Computed values

WHf [Fd-3m]
functional: PBEsol
formation energy: 0.1 eV per atom

SrZr4(PO4)6 [R-3], holes
functional: HSE06 + SOC
remark: The holes are so heavy that they may hop rather than move in bands, which the calculation assumes
maximum PF/τ at 300 K: 3.8 ×10¹⁰ W/(m K² s)
maximum PF/τ at 600 K: 3.5 ×10¹⁰ W/(m K² s)
maximum PF/τ at 900 K: 3.6 ×10¹⁰ W/(m K² s)

a-Ge-S-Sb (31 at.% S and 19 at.% Sb, balance Ge)
functional: r2SCAN+rVV10
remark: a learned potential made the glass
material density: 4.582 g/cm3
Young's modulus (Y): 44.175 GPa
average coordination number: 3.193
mean bond length: 2.489 Å
formation energy: -0.027 eV per atom

Bi4Ag3YBa2 [P-4m2]
functional: r2SCAN+rVV10
mean Bader atomic volume of barium: 30.2 Å³
mean Bader atomic volume of yttrium: 19.8 Å³
mean Bader atomic volume of silver: 25.5 Å³
mean Bader atomic volume of bismuth: 37.5 Å³

BaGaAlSe4 [P4/nbm], +1.5% biaxial strain in the (001) plane
functional: MACE-MPA-0 (machine-learned potential)
atomic volume: 31 Å3/atom

Mg8AuZn2 [Immm]
functional: r2SCAN
computed Eg^SOC: 0.00 eV

CdP2 [I4_122]
functional: r2SCAN
linear pressure coefficient of Eg: 16.2 meV/GPa
computed dE_g/d ln V: -0.84 eV
computed hydrostatic deformation potential of the lowest direct gap (dE/d ln V): -1.59 eV
bulk modulus: 51.8 GPa

ordered ZnTe0.8S0.2 [Imm2]
functional: HSE06 + SOC
S (undoped, 900 K): -473 μV/K